Zr4CN2 (No. 119)
functional: HSE06
conventional cell volume (14 atoms): 196.2 Å³

D022 TiAl3 (I4/mmm)
functional: CHGNet 0.3.0 (machine-learned potential)
conventional cell volume (8 atoms): 127.7 Å³

PtNiGe2 (P21/m)
functional: LDA
conventional cell volume: 116.0 Å³
number of formula units Z: 2

Nb6PdGa (No. 200)
functional: r2SCAN
conventional cell volume (8 atoms): 137.9 Å³

HfZrAu2 (P4mm)
functional: r2SCAN
conventional cell volume (4 atoms): 78.40 Å³
volume per atom: 19.60 Å³

Al3AsP2 (No. 36)
functional: r2SCAN+D3(BJ)-ATM
conventional cell volume: 506.0 Å³
number of atoms in the cell: 24

CuHg2TlSe4 (No. 8)
functional: PBEsol
conventional cell volume: 431.5 Å³
number of atoms in the cell: 16
volume per atom: 26.97 Å³

NaSbS2 (No. 160)
functional: PBEsol
conventional cell volume (hexagonal axes): 273.1 Å³
number of atoms in the cell: 12

NbFe2P2 (No. 139)
functional: r2SCAN
conventional cell volume (Z = 2): 120.2 Å³

Cd3Be3S2Se4 (P3m1)
functional: PBEsol
conventional cell volume (12 atoms): 253.3 Å³
volume per atom: 21.11 Å³

Be3ZnTe4 (P-43m)
functional: PBEsol
conventional cell volume: 188.2 Å³
number of atoms in the cell: 8

Ta2TiWCo8 (No. 115)
functional: PBEsol
conventional cell volume: 144.2 Å³
number of atoms in the cell: 12